Q: What does DFT (PBEsol) give for Ba2Mg2O2SeTe (P3m1)?
A: The unit cell volume is 200.2 Å³ and the number of formula units Z is 1.

Task: estimate the DFT (PBEsol) result for Cs3AuI2 (I4/mmm).
Answer: unit cell volume (12 atoms) 632.3 Å³

Task: estimate the r²SCAN+rVV10 result for Ag2BiCl6 (P42/mnm).
Answer: unit cell volume (18 atoms) 466.7 Å³

Task: estimate the r2SCAN meta-GGA result for LaAl5 (Cmmm).
Answer: unit cell volume 240.5 Å³ and number of formula units Z 2

Task: estimate the r2SCAN meta-GGA result for Ru3Ge (P63/mmc).
Answer: unit cell volume (8 atoms) 110.0 Å³ and volume per atom 13.74 Å³

Task: estimate the r²SCAN+U result for Sr2CuFeO5 (Pmmm).
Answer: unit cell volume 112.5 Å³ and number of formula units Z 1

Q: What does BEEF-vdW give for La2Al2Se3S (Cm)?
A: The unit cell volume (16 atoms) is 398.2 Å³.

Task: estimate the r²SCAN+D3(BJ)-ATM result for Al2PAs (Pmn21).
Answer: unit cell volume 171.6 Å³ and number of formula units Z 2